Computed values

Ce₄O₃Cl₄ [No. 25] | r2SCAN+U | VB effective density of states at 300 K 1.3e+20 per cm³ | VB1–VB2 splitting in the spin channel of the VBM 1.01 eV | separation of the valence-band edges of the two spin channels 0.05 eV
TiNb2C2 [Immm] | PBEsol+DMFT | maximum long-time d-shell magnetic moment in the paramagnetic phase 0.094 μ_B | largest unscreened (instantaneous) d-shell local moment 1.679 μ_B | mass enhancement m*/m 1.099